DFT results

Q: What does GGA-PBEsol give for Sc5Al3 (P4/mmm)?
A: The volume of the unit cell (Z = 1) is 161.2 Å³ and the volume per atom is 20.16 Å³.